Calculations on Ta3NbO6 (#2) with SevenNet-l3i5+D3(BJ) (machine-learned potential) yield an energy relative to the composition-weighted average of Nb2O3 and Ta2O3 in their R-3 forms of -24.60 meV atom⁻¹.